Computed values

formula & symmetry & functional & result \\
\hline
RbMnHfS3 & Cmcm & DFT (r2SCAN) & unit cell volume 558.0 Å³; number of formula units Z 4; volume per atom 23.25 Å³ \\
BrInSSn & Pmn2$_1$, No. 31 & r²SCAN+rVV10 & unit-cell volume (Z = 2) 221.8 Å³ \\